{"compound": "Ba2Ca3Sn4", "space_group": "P2_1/c", "method": "r2SCAN meta-GGA", "volume of the unit cell (Z = 2) [Å³]": 627.7, "volume per atom [Å³]": 34.87}